Calculated properties

## orthorhombic Ta6Nb5Au (Immm)
DFT-r2SCAN results
Fermi-level density of states: 1.00 per eV per atom

## cubic TaRuPtCu (F-43m)
DFT-r2SCAN results
Fermi-level density of states: 0.13 per eV per atom

## orthorhombic YbFe5P3 (Pnma)
DFT-r2SCAN results
Fermi-level density of states: 0.50 per eV per atom

## rhombohedral CaSc3Pt8 (R3m)
DFT-r2SCAN results
Fermi-level density of states: 0.60 per eV per atom